Computed values

| Formula | Method | Remark | Result |
|---|---|---|---|
| AlN(10-10)/cubic GaN(100) interface, fit 2 | r²SCAN+rVV10 | - | work of separation 2.61 J/m²; shortest distance across 1.75 Å; interface dipole 0.941 eV |
| Mo3Ga(110)/Ca3GeO(121) interface | r²SCAN+rVV10 | this method failed a lab check: work of separation | work of separation 2.17 J/m² |
| hexagonal ZnS(10-10) [4H polytype]/SrNb2O6(011) interface | r²SCAN+rVV10 | - | work of separation 0.78 J/m²; shortest distance across 1.94 Å; interface dipole 1.63 eV |
| hexagonal CdSe(0001)A/ZnTe(111)B interface | r²SCAN+rVV10 | - | work of separation 1.13 J/m²; shortest distance across 2.49 Å; interface dipole -0.73 eV |